DFT results

We ran HSE06 on interstitial P (P_{i}) in black phosphorus (remark: further charges may be stable) and found that its (0/-1) charge transition level above the VBM is 0.02 eV.
We ran r2SCAN with HSE06 band edges on Fe replacing Cu (FeCu) in Cu2CaO4 (space group #88) and found that its (+1/0) charge transition level above the VBM is 1.62 eV.
We ran r²SCAN on Ti replacing Mg (TiMg) in amorphous calcium-magnesium-silicon-oxygen (10 at.% Ca, 10 at.% Mg, 20 at.% Si and 60 at.% O) (site-averaged) (remark: the same calculation in HSE06 failed its lab check; a learned potential made the glass) and found that its (+2/+1) charge transition level above the VBM is 2.07 eV, its (+1/0) charge transition level above the VBM is 3.61 eV and its (0/-1) charge transition level above the VBM is 4.24 eV.
We ran HSE06 on Mg replacing Al (MgAl) in AlHg2CuTe4 (space group #31) and found that its (0/-1) charge transition level above the VBM is 0.03 eV and its (0/-1) charge transition level below the CBM is 0.98 eV.
When Ge replacing Si (GeSi) in amorphous silicon-oxygen (33.3 at.% Si and 66.7 at.% O) (site-averaged) is calculated with r²SCAN (remark: the same calculation in HSE06 failed its lab check; a learned potential made the glass), the (0/-1) charge transition level above the VBM is 5.73 eV, the (-1/-2) charge transition level above the VBM is 5.53 eV and the (0/-2) charge transition level above the VBM is 5.63 eV.
When Sn replacing Sb (SnSb) in Al2Ca5Sb6 (space group #55) (4h site at (0.02, 0.4, 0.5)) is calculated with HSE06, the (0/-1) charge transition level above the VBM is 0.32 eV and the (0/-1) charge transition level below the CBM is 0.31 eV.
We ran DD-RSH-CAM on N replacing O (NO) in Ga2Na2GeO6 (space group #12) (on the 4i (0.25, 0, 0.31) site) and found that its (+1/0) charge transition level above the VBM is 2.33 eV, its (+1/0) charge transition level below the CBM is 4.85 eV, its (0/-1) charge transition level above the VBM is 3.78 eV and its (0/-1) charge transition level below the CBM is 3.39 eV.
We ran HSE06 on Li replacing Cd (LiCd) in chalcopyrite cadmium silicon arsenide (space group #122) and found that its (0/-1) charge transition level above the VBM is 0.02 eV and its (0/-1) charge transition level below the CBM is 1.41 eV.